Computed values

Ca1 Ga4 Mn3 O12 (space group Im-3) by r²SCAN → mean spins with what they induce (Mn) 3.66 μB
copper cobaltite (space group I4$_1$/amd) by r2SCAN+U → mean spins with what they induce (Cu) 1 μB
Co1 F8 Ga1 Li2 (space group Cmmm) by r2SCAN+U → mean spins with what they induce (Co) 4 μB
Bi1 Ca2 Gd1 O6 (space group R3) by r²SCAN → mean spins with what they induce (Gd) 7 μB
potassium hexachlorotechnetate (space group Fm-3m) by r2SCAN+rVV10 → mean spins with what they induce (Tc) 3 μB
manganese(II) fluorosulfate (space group P-3) by r2SCAN+U+rVV10 → mean spins with what they induce (Mn) 5 μB
Ir1 Ni1 Rh1 (space group C2/m) by r²SCAN → mean spins with what they induce (Ni) 0.67 μB, mean spins with what they induce (Rh) 0.37 μB
Cr1 Pd3 Ti4 (space group P4/mmm) by r²SCAN → mean spins with what they induce (Cr) 2.95 μB
Gd1 K3 O6 Sb2 (space group P-3m1) by r²SCAN → mean spins with what they induce (Gd) 7 μB
Cu1 Ga1 Ti1 (space group P-6m2) by r²SCAN → mean spins with what they induce (Ti) 0.47 μB
O4 Pd1 Ru1 (space group P2$_1$/c) by r²SCAN → mean spins with what they induce (Ru) 1.51 μB
Li4 O8 Re3 (space group R-3m) by r²SCAN → mean spins with what they induce (Re) 0.86 μB
SrReF6 (space group Fm-3m) by r²SCAN → mean spins with what they induce (Re) 3 μB
VCr (space group Imma) by r²SCAN (remark: The state that began with all its spins parallel has lost its moments, and lies 9.5 meV per spin above this order in r2SCAN, which is far less than parallel spins do in the model. So its spins don't follow the model, and none of these values can be relied on) → mean spins with what they induce (V) 0.99 μB, mean spins with what they induce (Cr) 1.54 μB
Ca1 Co1 Fe1 Si2 (space group I-4m2) by r²SCAN → mean spins with what they induce (Fe) 0.96 μB
Cs3AgCa2Cl9 (space group P-3m1) by r²SCAN → mean spins with what they induce (Ag) 1 μB
N1 Pt1 V2 (space group R-3m) by r²SCAN (remark: The state that began with all its spins parallel has lost its moments, and lies 5.4 meV per spin above this order in r2SCAN, which is far less than parallel spins do in the model. So its spins don't follow the model, and none of these values can be relied on) → mean spins with what they induce (V) 0.67 μB
potassium tetrafluorocobaltate(II) (space group C2/m) by r2SCAN+U → mean spins with what they induce (Co) 3 μB
Cr1 Ge1 O1 S1 (space group Cm) by r²SCAN → mean spins with what they induce (Cr) 4 μB
Cl4 Co1 Cu2 (space group I-42m) by r2SCAN+U → mean spins with what they induce (Co) 3 μB
F11 Fe1 Sn2 (space group Ibam) by r2SCAN+U → mean spins with what they induce (Fe) 5 μB
Nb1 O5 W1 (space group C2/c) by r2SCAN+U → mean spins with what they induce (W) 1 μB
F6 Rh1 Sr1 (space group R-3) by r²SCAN → mean spins with what they induce (Rh) 1 μB
F5 K1 W1 (space group C2/c) by r2SCAN+U → mean spins with what they induce (W) 2 μB